{"formula": "quartz-type AlAsO4", "case": "neutral O vacancy (V_{O}), O-rich limit", "xc": "DFT (r2SCAN)", "E_f [eV]": 3.45}